Computed values

Free holes in GaGeS [R-3m, no. 166] was studied in r²SCAN + spin-orbit coupling (remark: The undoped crystal's own electrons and holes change the coefficient by 10 μV/K or more up to 10¹⁸ per cm³ at 600 K and up to 10¹⁹ at 900 K, and the second set's often at heavier doping and lower temperature too. Those values, of which some even have their sign reversed, hang on the gap, and on giving electrons and holes the same relaxation time. r2SCAN usually makes a gap too narrow. HSE06 gives these bands a gap of 0.67 eV), where its highest power factor normalised by the relaxation time at 300 K with a Seebeck coefficient of magnitude no less than 100 microvolts per K equals 4.1 ×10¹⁰ W/(m K² s) and its highest power factor normalised by the relaxation time at 600 K with a Seebeck coefficient of magnitude no less than 100 microvolts per K equals 13 ×10¹⁰ W/(m K² s).
The (221) face of V-Zn compound V3Zn [Pm-3n, no. 223] was studied in r2SCAN, where its γ_surf equals 2.4 J m-2.
the Ir-Cd compound Ir3Cd7 [Im-3m, no. 229] (biaxially strained by -1.5% in the (111) plane) was studied in r2SCAN, where its density of states within about 0.4 eV of the Fermi energy equals 0.469 states/eV per atom, its strain energy equals 2.775 meV atom⁻¹ and its half-trace of the in-plane stress tensor (compression negative) equals -1.305 GPa.
palladium zinc phosphide (Pd8Zn2P) [P4/mmm, no. 123] was studied in r2SCAN, where its ρ × λ (worst axis) equals 13.7 ×10⁻¹⁶ Ω m².
Within r2SCAN, scandium zirconium tantalum nitride (Sc4Zr3TaN8) [R-3m, no. 166] is found to have a ⟨q_Bader⟩(Sc) of 1.79 e, a ⟨q_Bader⟩(Zr) of 2.06 e, a ⟨q_Bader⟩(Ta) of 2.11 e and a ⟨q_Bader⟩(N) of -1.93 e.
Cd2ZnSe3 [Imm2] was studied in r²SCAN+rVV10 and r²SCAN, where its effective e33 along the optimum direction equals 0.20 C m⁻², its maximum longitudinal piezoelectric strain constant equals 3.9 pC/N, its maximum shear piezoelectric coefficient d equals 7.0 pC/N, its absolute hydrostatic piezoelectric constant dh equals 0.2 pC/N, its effective g33 along the optimum direction equals 44.0 mV m/N and its maximum piezoelectric coupling k² for the thickness mode equals 0.5 %.
C30H44N2O4 [P-1, no. 2] was studied in r²SCAN+rVV10, where its ⟨q_Bader⟩(C) equals 0.21 e, its ⟨q_Bader⟩(H) equals 0.02 e, its ⟨q_Bader⟩(O) equals -1.15 e and its ⟨q_Bader⟩(N) equals -1.24 e.
Ba2Ag5BiSe5S [Cm, no. 8] was studied in r2SCAN, where its electron effective mass equals 0.54 m_e.
barium calcium molybdenum fluoride (BaCaMoF7) [P2_1/c, no. 14] was studied in r²SCAN+U, where its VB1–VB2 splitting in the spin channel of the VBM equals 0.00 eV and its energy offset to the valence-band maximum of the other spin channel equals 2.50 eV.
rock salt lanthanum arsenide [Fm-3m, no. 225] was studied in r²SCAN + spin-orbit coupling (remark: The undoped crystal's own electrons and holes change the coefficient by 10 μV/K or more up to 10¹⁹ per cm³ at 300 K, up to 10²⁰ at 600 K and up to 10²⁰ at 900 K, and the second set's often at heavier doping and lower temperature too. Those values, of which some even have their sign reversed, hang on the overlap, and on giving electrons and holes the same relaxation time. r2SCAN can close a real gap. HSE06 gives these bands no gap), where its σ/τ at zero doping and T = 300 K equals 3.5 ×10¹⁸ per Ω m s, its σ/τ at zero doping and T = 600 K equals 7.2 ×10¹⁸ per Ω m s and its σ/τ at zero doping and T = 900 K equals 12 ×10¹⁸ per Ω m s.
barium silver tantalum selenide (BaAgTaSe4) [P2_1/m, no. 11] was studied in r²SCAN+rVV10 shifted to the HSE06 gap, where its theoretical E_onset − Eg equals 0.07 eV, its optical absorption edge at 10 μm⁻¹ (direct transitions only) equals 2.77 eV, its direct absorption coefficient at 589 nm equals 0.00 per μm and its ideal PCE at 0.5 μm absorber thickness (direct transitions only) equals 12.2 %.
Sr3B6O11F2 [P21] was studied in r2SCAN, where its square of the largest thickness-shear coupling factor k equals 1.9 %, its maximum e31,f of a clamped film equals 0.29 C m⁻² and its (e31,f²/ε)_max equals 1.2 GPa.
Within r2SCAN, the Ti-Rh-Zn compound TiRh6Zn5 [Cmmm, no. 65] (remark: metallic, and in good metals electrons carry most of the heat) is found to have a Pugh's ratio B/G of 2.41, a P-wave velocity VP of 5.52 km s⁻¹, a sound velocity vT (shear mode) of 2.86 km s⁻¹, a Debye-averaged speed of sound of 3.20 km s⁻¹, a Debye temperature of 400 K and a minimum lattice thermal conductivity κ_min of 1.1 W/m·K.
β-nickel(II) pyrophosphate was studied in HSE06, where its maximum magnitude of the atomic-sphere moment μ(Ni) equals 1.75 Bohr magnetons.
magnesium gallium germanide (Mg4GaGe3) [Pmm2, no. 25] was studied in r2SCAN, where its single-crystal elastic constant C11 equals 113 GPa, its single-crystal elastic constant C12 equals 18.8 GPa, its single-crystal elastic constant C13 equals 53.9 GPa, its single-crystal elastic constant C22 equals 107 GPa, its single-crystal elastic constant C23 equals 36.0 GPa and its single-crystal elastic constant C33 equals 103 GPa.
Within r2SCAN, Ni6SiTe2 [I4mm, no. 107] is found to have a tellurium 5p occupation number per atom of 4.3 and a mean energy of the filled tellurium 5p states measured from the Fermi level of -4.71 eV.